{"compound": "monoclinic Ga2PdMg2", "space_group": "#12", "method": "r²SCAN", "unit-cell volume [Å³]": 365.2, "number of formula units Z": 4, "volume per atom [Å³]": 18.26}
{"compound": "hexagonal ZnNiLa", "space_group": "#189", "method": "PET-OMat-S (machine-learned potential)", "unit-cell volume (9 atoms) [Å³]": 179.9}
{"compound": "Li3Mg2Bi2", "space_group": "C2/m", "method": "PET-MAD-S 1.6 (machine-learned potential)", "unit-cell volume [Å³]": 329.2, "number of atoms in the cell": 14}
{"compound": "tetragonal Al2ZnCu4Zr", "space_group": "#123", "method": "r²SCAN", "unit-cell volume [Å³]": 112.1, "number of atoms in the cell": 8}
{"compound": "monoclinic Hf3Ca2O8", "space_group": "#12", "method": "r2SCAN0", "unit-cell volume (Z = 2) [Å³]": 363.5}
{"compound": "tetragonal Mo2Ta", "space_group": "#139", "method": "GGA-PBE", "unit-cell volume [Å³]": 98.95, "number of atoms in the cell": 6, "volume per atom [Å³]": 16.49}
{"compound": "orthorhombic Cu2Co5", "space_group": "#71", "method": "SevenNet-0 (machine-learned potential)", "unit-cell volume [Å³]": 155.0, "number of atoms in the cell": 14, "volume per atom [Å³]": 11.07}
{"compound": "tetragonal Cd2TeSe", "space_group": "#115", "method": "bond-order (force field)", "unit-cell volume [Å³]": 122.5, "number of formula units Z": 1, "volume per atom [Å³]": 30.63}
{"compound": "Zn2PBr", "space_group": "P3m1", "method": "PET-OMAD-S (machine-learned potential)", "unit-cell volume [Å³]": 93.23, "number of formula units Z": 1, "volume per atom [Å³]": 23.31}
{"compound": "orthorhombic VOF", "space_group": "#40", "method": "r2SCAN+rVV10", "unit-cell volume [Å³]": 259.0, "number of atoms in the cell": 24}
{"compound": "monoclinic Pd2Mn", "space_group": "#12", "method": "r²SCAN", "unit-cell volume (Z = 4) [Å³]": 178.6}
{"compound": "trigonal InCdRbI6", "space_group": "#149", "method": "GGA-PBEsol", "unit-cell volume (Z = 1) [Å³]": 401.3}
{"compound": "tetragonal AgSrTeBr", "space_group": "#129", "method": "HSE", "unit-cell volume [Å³]": 230.4, "number of formula units Z": 2}
{"compound": "orthorhombic WNb2TaS8", "space_group": "#44", "method": "rev-vdW-DF2", "unit-cell volume (Z = 2) [Å³]": 446.8}
{"compound": "Zr4PdPt", "space_group": "P4/mmm", "method": "r²SCAN", "unit-cell volume [Å³]": 120.0, "number of formula units Z": 1, "volume per atom [Å³]": 20.00}
{"compound": "Hf3Mo3BAs2", "space_group": "P-62m", "method": "r²SCAN", "unit-cell volume [Å³]": 142.9, "number of formula units Z": 1}
{"compound": "RhO2", "space_group": "P42/mnm", "method": "GGA-PBE", "unit-cell volume [Å³]": 63.66, "number of atoms in the cell": 6}
{"compound": "MgCd3Se4", "space_group": "P-43m", "method": "r2SCAN+rVV10", "unit-cell volume [Å³]": 222.8, "number of formula units Z": 1, "volume per atom [Å³]": 27.85}
{"compound": "RbKSn2Sb2", "space_group": "P4mm", "method": "GGA-PBEsol", "unit-cell volume [Å³]": 226.8, "number of formula units Z": 1}
{"compound": "orthorhombic NiTiS2", "space_group": "#44", "method": "GGA-PBEsol", "unit-cell volume [Å³]": 228.8, "number of atoms in the cell": 16, "volume per atom [Å³]": 14.30}
{"compound": "rhombohedral Pt3FeHf2", "space_group": "#166", "method": "GGA-PBEsol", "unit-cell volume (hexagonal axes, Z = 3) [Å³]": 289.8, "volume per atom [Å³]": 16.10}
{"compound": "tetragonal Sn2Ag", "space_group": "#140", "method": "GGA-PBEsol", "unit-cell volume (12 atoms) [Å³]": 275.4, "volume per atom [Å³]": 22.95}
{"compound": "AgGa5S8", "space_group": "P-42m", "method": "r²SCAN", "unit-cell volume (14 atoms) [Å³]": 305.5}
{"compound": "tetragonal BeSO4·4H2O", "space_group": "#120", "method": "r2SCAN+rVV10", "unit-cell volume (72 atoms) [Å³]": 669.6, "volume per atom [Å³]": 9.300}
{"compound": "monoclinic ZrU2Na2S6", "space_group": "#12", "method": "r²SCAN", "unit-cell volume (22 atoms) [Å³]": 541.2}
{"compound": "AgAlSnSe4", "space_group": "I-4", "method": "r²SCAN", "unit-cell volume (Z = 2) [Å³]": 382.3}
{"compound": "monoclinic PuGaK2Br6", "space_group": "#14", "method": "r2SCAN+U", "unit-cell volume (Z = 2) [Å³]": 708.6, "volume per atom [Å³]": 35.43}
{"compound": "tetragonal TaYBa2O6", "space_group": "#87", "method": "r²SCAN", "unit-cell volume [Å³]": 301.8, "number of formula units Z": 2}
{"compound": "trigonal CuBa2", "space_group": "#164", "method": "HSE", "unit-cell volume (3 atoms) [Å³]": 151.4}
{"compound": "monoclinic Ga2InAlP3As", "space_group": "#8", "method": "r²SCAN", "unit-cell volume [Å³]": 355.0, "number of atoms in the cell": 16}
{"compound": "tetragonal CaH2", "space_group": "#136", "method": "SevenNet-0 (machine-learned potential)", "unit-cell volume [Å³]": 94.26, "number of formula units Z": 2}
{"compound": "InAl2As3", "space_group": "Cmc21", "method": "r²SCAN", "unit-cell volume (Z = 4) [Å³]": 589.0}